Calculated properties

r²SCAN+rVV10 gives non-crystalline Si0.65Sr0.2B0.15OxNy (N/(N+O) = 0.47) (remark: a learned potential made the glass) a phonon heat capacity Cv(500 K) in the harmonic approximation of 0.807 J/(g K) and a phonon heat capacity Cv(600 K) in the harmonic approximation of 0.859 J/(g K). r²SCAN+rVV10 gives non-crystalline Ga2O3/ZrO2-doped SnO2 (11.7 mol% Ga2O3 and 6.7 mol% ZrO2) (remark: a learned potential made the glass) a phonon heat capacity Cv(500 K) in the harmonic approximation of 0.468 J/(g K) and a phonon heat capacity Cv(600 K) in the harmonic approximation of 0.484 J/(g K). r²SCAN+rVV10 predicts that non-crystalline Hf0.8Ta0.15Zr0.05O2.075 (remark: a learned potential made the glass) has a phonon heat capacity Cv(100 K) in the harmonic approximation of 0.117 J/(g K), a phonon heat capacity Cv(150 K) in the harmonic approximation of 0.174 J/(g K), a phonon heat capacity Cv(200 K) in the harmonic approximation of 0.219 J/(g K), a phonon heat capacity Cv(250 K) in the harmonic approximation of 0.253 J/(g K), a phonon heat capacity Cv(300 K) in the harmonic approximation of 0.278 J/(g K) and a phonon heat capacity Cv(400 K) in the harmonic approximation of 0.310 J/(g K). r²SCAN+rVV10 gives non-crystalline Si0.76B0.24OxNy (N/(N+O) = 0.76) (remark: a learned potential made the glass) a phonon heat capacity Cv(500 K) in the harmonic approximation of 1.01 J/(g K) and a phonon heat capacity Cv(600 K) in the harmonic approximation of 1.09 J/(g K). r2SCAN gives amorphous Fe64Ni18B10Ta8 (remark: a learned potential made the glass) a phonon heat capacity Cv(500 K) in the harmonic approximation of 0.387 J/(g K) and a phonon heat capacity Cv(600 K) in the harmonic approximation of 0.392 J/(g K). r²SCAN+rVV10 gives amorphous C40Si38N22 at 2.234 g/cm³ (remark: a learned potential made the glass) a phonon heat capacity Cv(100 K) in the harmonic approximation of 0.195 J/(g K), a phonon heat capacity Cv(150 K) in the harmonic approximation of 0.370 J/(g K), a phonon heat capacity Cv(200 K) in the harmonic approximation of 0.530 J/(g K), a phonon heat capacity Cv(250 K) in the harmonic approximation of 0.666 J/(g K), a phonon heat capacity Cv(300 K) in the harmonic approximation of 0.778 J/(g K) and a phonon heat capacity Cv(400 K) in the harmonic approximation of 0.941 J/(g K). r²SCAN+rVV10 gives non-crystalline Si0.74Te0.26O2 (remark: a learned potential made the glass) a phonon heat capacity Cv(100 K) in the harmonic approximation of 0.223 J/(g K), a phonon heat capacity Cv(150 K) in the harmonic approximation of 0.333 J/(g K), a phonon heat capacity Cv(200 K) in the harmonic approximation of 0.422 J/(g K), a phonon heat capacity Cv(250 K) in the harmonic approximation of 0.496 J/(g K), a phonon heat capacity Cv(300 K) in the harmonic approximation of 0.556 J/(g K) and a phonon heat capacity Cv(400 K) in the harmonic approximation of 0.646 J/(g K). r²SCAN+rVV10 predicts that amorphous Ta67Si33 oxide (remark: a learned potential made the glass) has a phonon heat capacity Cv(500 K) in the harmonic approximation of 0.420 J/(g K) and a phonon heat capacity Cv(600 K) in the harmonic approximation of 0.439 J/(g K).